{"compound": "Zn₃LaSi", "space_group": "I4mm, no. 107", "method": "r²SCAN", "formation energy [eV/atom]": -0.51}
{"compound": "Pd₉TaMg₂", "space_group": "P4/mmm, no. 123", "method": "r²SCAN", "absorption of a small sphere in water (400 to 700 nm) [μm²/μm³]": 13, "absorption of a small sphere in water (700 to 1350 nm) [μm²/μm³]": 4.1}
{"compound": "TlCuHgSe2", "space_group": "P2/c", "method": "r2SCAN+rVV10", "band centre from the valence band top (filled shells, Hg 5d) [eV]": -7.37, "electrons per atom (filled shells, Se 4p)": 4.8, "band centre from the valence band top (filled shells, Se 4p) [eV]": -3.09}
{"compound": "C10H12AgN5O3", "space_group": "C2/c", "method": "r2SCAN+rVV10", "energy above hull [meV/atom]": 309, "cohesive energy [eV/atom]": 4.67, "density [g/cm³]": 1.94}